Simulation summary

r²SCAN+rVV10 predicts that Sr$_{3}$SbBr$_{3}$ in I4$_{1}$32 has a unit cell volume of 2099 Å³ and a number of atoms in the cell of 56.
r2SCAN predicts that MoCr$_{5}$Si$_{2}$ in P-4m2 has a unit cell volume of 97.36 Å³, a number of formula units Z of 1 and a volume per atom of 12.17 Å³.
r2SCAN gives Pt$_{4}$Ag$_{4}$Cd in I4/mmm a unit cell volume (Z = 2) of 295.7 Å³.
PBEsol gives Cu$_{3}$AsS$_{4}$ in P-43m a unit cell volume (Z = 1) of 142.9 Å³ and a volume per atom of 17.86 Å³.
PBEsol gives In$_{2}$Al$_{3}$As$_{5}$ in Imm2 a unit cell volume of 496.1 Å³ and a number of atoms in the cell of 20.
GAM predicts that Be$_{2}$Ge$_{2}$PSbAs$_{2}$ in C2 has a unit cell volume (16 atoms) of 342.4 Å³.
r2SCAN predicts that BaCa$_{2}$P$_{2}$ in P-3m1 has a unit cell volume of 154.5 Å³ and a number of formula units Z of 1.
LDA gives Ga$_{2}$AlSbAs$_{2}$ in Cm a unit cell volume (Z = 2) of 288.6 Å³.
r²SCAN+rVV10 predicts that BaNi$_{2}$Sb$_{2}$ in C2/m has a unit cell volume of 226.6 Å³ and a number of atoms in the cell of 10.
r2SCAN predicts that NaLiTe in Pnma has a unit cell volume (12 atoms) of 294.0 Å³.
HSE06 gives Nb$_{6}$VZn in I4/mmm a unit cell volume (Z = 2) of 270.7 Å³.
r2SCAN gives AgMnSe2 in Cm a unit cell volume (8 atoms) of 173.8 Å³.